Simulation summary

monoclinic Sc4CAs (C2/c, monoclinic) / r²SCAN / E_hull 93 meV atom⁻¹ / cohesive energy 5.19 eV per atom / density 3.82 g cm⁻³
margarite-2M1 (CaAl4Si2O10(OH)2) / r²SCAN / E_hull 0.0 meV atom⁻¹ / cohesive energy 6.04 eV per atom / density 3.08 g cm⁻³ [experiment: density 3.04 g/cm³ (margarite, mineral specific gravity)]
orthorhombic RaCuTe2O7 (Ama2, orthorhombic) / r2SCAN+U / E_hull 0.0 meV atom⁻¹ / density 6.82 g cm⁻³ / formation energy with SOC -1.592 eV per atom
monoclinic PrSmBr5 (P21/m, monoclinic) / r2SCAN+rVV10 (remark: 4f levels left out) / E_hull 0.0 meV atom⁻¹ / density 5.40 g cm⁻³ / total moment (4f moments not included) 0.00 μB per formula unit
orthorhombic Ca2CuCoN2 (Pmmm, orthorhombic) / r²SCAN / E_hull 6 meV atom⁻¹ / cohesive energy 4.41 eV per atom / density 4.25 g cm⁻³
triclinic C11H12O5N2 (P1, triclinic) / r2SCAN+rVV10 / E_hull 306 meV atom⁻¹ / cohesive energy 4.84 eV per atom / density 1.53 g cm⁻³